Simulation summary

Crystal, Symmetry, System, Theory, Result
Ga2TeSe, P-6m2, +2.4% uniaxial strain along [11-20], HSE06+D3, volume per atom 28.1 Å³ per atom
tetragonal Ca2TiNi3As4, "P-4m2, #115", -, DFT-r2SCAN, Ti magnetic moment 0.26 Bohr magnetons